Simulation summary

Cr₂IrNi [#123] | r2SCAN | interband ε2 (0.5 eV): 60 | interband ε2 (0.75 eV): 42 | interband ε2 (1 eV): 38 | interband ε2 (1.25 eV): 38 | interband ε2 (1.5 eV): 36 | interband ε2 (2 eV): 34